Computed values

[PBEsol] NiZnInBi in P3m1, +1% biaxial strain in the (0001) plane: volume = 20.1 Å3/atom
[r2SCAN+U] Ba2Co2O5 in C2/c: volume = 15.8 Å3/atom
[r2SCAN+rVV10] Bi3K4Se10Sr3 in C2/m: volume = 30.3 Å3/atom
[PET-OMat-S (machine-learned potential)] half-Heusler AsLiMg, at a pressure of 10 GPa: volume = 17.0 Å3/atom